Computed values

With r2SCAN shifted to the HSE06 gap, we obtain for BaSrGa4O8 (barium strontium gallium oxide) in Imm2, #44 a static refractive index n(0) of 1.76, an electronic contribution to the dielectric constant of 3.10, a n at 589 nm of 1.79, an optical anisotropy Δn in the long-wavelength limit of 0.029, an optical birefringence at 589 nm of 0.031 and an Abbe number Vd of 43.
With r2SCAN+U shifted to the HSE06 gap, we obtain for Li2FeCr(PO4)2 in P21/m, #11 a static refractive index n(0) of 1.67, an electronic contribution to the dielectric constant of 2.80, a n at 589 nm of 1.69, an optical anisotropy Δn in the long-wavelength limit of 0.018, an optical birefringence at 589 nm of 0.019 and an Abbe number Vd of 55.
With r2SCAN shifted to the HSE06 gap, we obtain for CuScS2 in Pnma a static refractive index n(0) of 2.83, an electronic contribution to the dielectric constant of 7.99, a n at 589 nm of 3.21, an optical anisotropy Δn in the long-wavelength limit of 0.162, an optical birefringence at 589 nm of 0.269 and a photon energy hν at the 1 per micron onset of direct absorption of 2.55 eV.
Calculations on AgScP2O7 in C2, #5 with r2SCAN shifted to the HSE06 gap yield a static refractive index n(0) of 1.73, an electronic contribution to the dielectric constant of 3.01, a n at 589 nm of 1.75, an optical anisotropy Δn in the long-wavelength limit of 0.022, an optical birefringence at 589 nm of 0.023 and an Abbe number Vd of 56.
Calculations on tin(IV) fluoride (SnF4) in I4/mmm, #139 with r2SCAN+rVV10 shifted to the HSE06 gap yield a static refractive index n(0) of 1.52, an electronic contribution to the dielectric constant of 2.31, a n at 589 nm of 1.53, an optical anisotropy Δn in the long-wavelength limit of 0.062, an optical birefringence at 589 nm of 0.065 and an Abbe number Vd of 68.
With r2SCAN+rVV10 shifted to the HSE06 gap, we obtain for C32H28N4NiO8 in P-1, #2 a static refractive index n(0) of 1.74, an electronic contribution to the dielectric constant of 3.03, a n at 589 nm of 1.78, an optical anisotropy Δn in the long-wavelength limit of 0.292, an optical birefringence at 589 nm of 0.332 and an Abbe number Vd of 24.
Calculations on Cs5NpS6 (cesium neptunium sulfide) in C2/m, #12 with r2SCAN+rVV10 shifted to the HSE06 gap yield a static refractive index n(0) of 2.15, an electronic contribution to the dielectric constant of 4.64, a n at 589 nm of 2.58, an optical anisotropy Δn in the long-wavelength limit of 0.019, an optical birefringence at 589 nm of 0.064 and a photon energy hν at the 1 per micron onset of direct absorption of 2.29 eV.
With r2SCAN+rVV10 shifted to the HSE06 gap, we obtain for ZnS2O6F2 in P-3, #147 a static refractive index n(0) of 1.55, an electronic contribution to the dielectric constant of 2.41, a n at 589 nm of 1.56, an optical anisotropy Δn in the long-wavelength limit of 0.061, an optical birefringence at 589 nm of 0.064 and an Abbe number Vd of 86.
With r2SCAN+rVV10 shifted to the HSE06 gap, we obtain for CsTlPb2Br6 (cesium thallium lead bromide) in R3, #146 a static refractive index n(0) of 2.10, an electronic contribution to the dielectric constant of 4.40, a n at 589 nm of 2.23, an optical anisotropy Δn in the long-wavelength limit of 0.042, an optical birefringence at 589 nm of 0.048 and an Abbe number Vd of 9.9.
With r2SCAN+rVV10 shifted to the HSE06 gap, we obtain for C6N2Se2S2Cl2 in P21/c, #14 a static refractive index n(0) of 3.10, an electronic contribution to the dielectric constant of 9.60, an optical anisotropy Δn in the long-wavelength limit of 1.503, an optical birefringence at 589 nm of 1.318, a photon energy hν at the 1 per micron onset of direct absorption of 1.19 eV and a calculated excess of the optical onset over the energy gap of 0.11 eV.
With r2SCAN shifted to the HSE06 gap, we obtain for hexagonal dysprosium hydroxide a static refractive index n(0) of 1.74, an electronic contribution to the dielectric constant of 3.02, a n at 589 nm of 1.75, an optical anisotropy Δn in the long-wavelength limit of 0.020, an optical birefringence at 589 nm of 0.023 and an Abbe number Vd of 61.
With r2SCAN+rVV10 shifted to the HSE06 gap, we obtain for RbLaSiSe4 in P21, #4 a static refractive index n(0) of 2.30, an electronic contribution to the dielectric constant of 5.30, a n at 589 nm of 2.43, an optical anisotropy Δn in the long-wavelength limit of 0.090, an optical birefringence at 589 nm of 0.121 and an Abbe number Vd of 13.
Calculations on C6H8Li2O10S2 in P-1, #2 with r2SCAN+rVV10 shifted to the HSE06 gap yield a static refractive index n(0) of 1.69, an electronic contribution to the dielectric constant of 2.85, a n at 589 nm of 1.72, an optical anisotropy Δn in the long-wavelength limit of 0.258, an optical birefringence at 589 nm of 0.295 and an Abbe number Vd of 29.
With r2SCAN shifted to the HSE06 gap, we obtain for Sr5(BO3)3F in Pnma a static refractive index n(0) of 1.67, an electronic contribution to the dielectric constant of 2.78, a n at 589 nm of 1.68, an optical anisotropy Δn in the long-wavelength limit of 0.018, an optical birefringence at 589 nm of 0.019 and an Abbe number Vd of 64.
Calculations on AgZnAlF6 (silver zinc aluminum fluoride) in P-31c, #163 with r2SCAN shifted to the HSE06 gap yield a static refractive index n(0) of 1.46, an electronic contribution to the dielectric constant of 2.14, a n at 589 nm of 1.47, an optical anisotropy Δn in the long-wavelength limit of 0.011, an optical birefringence at 589 nm of 0.011 and an Abbe number Vd of 82.
Calculations on TlFeBr2F in P4/mmm, #123 with r2SCAN+U shifted to the HSE06 gap yield a static refractive index n(0) of 2.15, an electronic contribution to the dielectric constant of 4.60, a n at 589 nm of 2.24, an optical anisotropy Δn in the long-wavelength limit of 0.095, an optical birefringence at 589 nm of 0.104 and a photon energy hν at the 1 per micron onset of direct absorption of 3.31 eV.
Calculations on Ba3V2O7 (barium vanadium oxide) in I4/mmm, #139 with r2SCAN+U shifted to the HSE06 gap yield a static refractive index n(0) of 2.21, an electronic contribution to the dielectric constant of 4.88, a n at 589 nm of 2.30, an optical anisotropy Δn in the long-wavelength limit of 0.146, an optical birefringence at 589 nm of 0.172 and a photon energy hν at the 1 per micron onset of direct absorption of 3.72 eV.
Calculations on Cs2SrPa2O7 (cesium strontium protactinium oxide) in I4/mmm, #139 with r2SCAN shifted to the HSE06 gap yield a static refractive index n(0) of 1.87, an electronic contribution to the dielectric constant of 3.51, a n at 589 nm of 1.91, an optical anisotropy Δn in the long-wavelength limit of 0.058, an optical birefringence at 589 nm of 0.060 and an Abbe number Vd of 41.
Calculations on Li2PbPuS4 (lithium lead plutonium sulfide) in P2/m, #10 with r2SCAN shifted to the HSE06 gap yield a static refractive index n(0) of 2.87, an electronic contribution to the dielectric constant of 8.26, a n at 589 nm of 2.78, an optical anisotropy Δn in the long-wavelength limit of 0.431, an optical birefringence at 589 nm of 0.319 and a photon energy hν at the 1 per micron onset of direct absorption of 0.86 eV.
With r2SCAN+U shifted to the HSE06 gap, we obtain for manganese(II) hexafluoroarsenate (Mn(AsF6)2) in I-42d, #122 a static refractive index n(0) of 1.41, an electronic contribution to the dielectric constant of 1.98, a n at 589 nm of 1.41, an optical anisotropy Δn in the long-wavelength limit of 0.007, an optical birefringence at 589 nm of 0.007 and an Abbe number Vd of 82.
Calculations on NaAmIrH6 (sodium americium iridium hydride) in F-43m, #216 with r2SCAN shifted to the HSE06 gap yield a static refractive index n(0) of 2.47, an electronic contribution to the dielectric constant of 6.12, a n at 589 nm of 2.06, a photon energy hν at the 1 per micron onset of direct absorption of 1.23 eV, a calculated excess of the optical onset over the energy gap of 0.01 eV and a photon energy hν at the 10 per micron onset of direct absorption of 1.43 eV.
Calculations on Ca4SnTe5 (calcium tin telluride) in I4/mmm, #139 with r2SCAN+rVV10 shifted to the HSE06 gap yield a static refractive index n(0) of 3.26, an electronic contribution to the dielectric constant of 10.7, an optical anisotropy Δn in the long-wavelength limit of 0.706, an optical birefringence at 589 nm of 1.311 and a photon energy hν at the 1 per micron onset of direct absorption of 1.01 eV.
With r2SCAN+rVV10 shifted to the HSE06 gap, we obtain for C12H19NNiSi in P-1, #2 a static refractive index n(0) of 1.77, an electronic contribution to the dielectric constant of 3.13, a n at 589 nm of 1.82, an optical anisotropy Δn in the long-wavelength limit of 0.220, an optical birefringence at 589 nm of 0.269 and an Abbe number Vd of 21.
With r2SCAN+rVV10 shifted to the HSE06 gap, we obtain for Na3Sr3GaP4 (sodium strontium gallium phosphide) in P63mc, #186 a static refractive index n(0) of 2.63, an electronic contribution to the dielectric constant of 6.89, a n at 589 nm of 2.94, an optical anisotropy Δn in the long-wavelength limit of 0.031, an optical birefringence at 589 nm of 0.027 and a photon energy hν at the 1 per micron onset of direct absorption of 1.62 eV.